Calculations on Cr5Si3 [I4/mcm] with PBE0 yield a conventional cell volume (Z = 4) of 432.6 Å³. With Stillinger-Weber (force field), we obtain for orthorhombic Zn2Cd2Se2STe [Pmm2, #25] a conventional cell volume of 206.3 Å³ and a number of formula units Z of 1. Calculations on tetragonal Y2Ge2Bi [P4/mbm, #127] with r2SCAN yield a conventional cell volume of 242.8 Å³, a number of atoms in the cell of 10 and a volume per atom of 24.28 Å³. Calculations on rhombohedral calcium carbodiimide [R-3m, #166] with PBEsol yield a conventional cell volume (hexagonal axes) of 171.7 Å³, a number of formula units Z of 3 and a volume per atom of 14.31 Å³. With vdW-DF3-opt2, we obtain for cubic Zr4CoNi3Bi4 [P-43m, #215] a conventional cell volume (Z = 1) of 239.8 Å³ and a volume per atom of 19.98 Å³. Calculations on Y4ZnTe [Pnma] with r2SCAN yield a conventional cell volume (24 atoms) of 658.1 Å³. With r2SCAN, we obtain for hexagonal Cs3CuO3 [P-62m, #189] a conventional cell volume (Z = 1) of 173.5 Å³ and a volume per atom of 24.78 Å³. With PBEsol, we obtain for Ti5Al3 [Cmmm] a conventional cell volume of 255.5 Å³ and a number of atoms in the cell of 16. With mBEEF, we obtain for tetragonal HfTiNbAu [P4mm, #99] a conventional cell volume of 71.14 Å³, a number of formula units Z of 1 and a volume per atom of 17.79 Å³. Calculations on Nb4VC2N3 [P-6m2] with r2SCAN yield a conventional cell volume of 108.8 Å³, a number of atoms in the cell of 10 and a volume per atom of 10.88 Å³. Calculations on tetragonal Ca2CoGa4Ge2 [I4/mmm, #139] with r2SCAN yield a conventional cell volume of 340.9 Å³, a number of atoms in the cell of 18 and a volume per atom of 18.94 Å³. With PET-OMat-S (machine-learned potential), we obtain for trigonal LuAgMo2O8 [P-3m1, #164] a conventional cell volume of 204.2 Å³ and a number of atoms in the cell of 12. With PET-OMat-S (machine-learned potential), we obtain for body-centered tetragonal zinc monoxide a conventional cell volume of 103.9 Å³, a number of atoms in the cell of 8 and a volume per atom of 12.98 Å³. Calculations on tetragonal FeIrO4 [I4_1md, #109] with r2SCAN yield a conventional cell volume of 247.4 Å³ and a number of atoms in the cell of 24. With r2SCAN, we obtain for LaMnB [P4/nmm] a conventional cell volume of 117.3 Å³ and a number of atoms in the cell of 6. With r²SCAN+U, we obtain for Sr2CrRuO6 [Fm-3m] a conventional cell volume (Z = 4) of 471.2 Å³.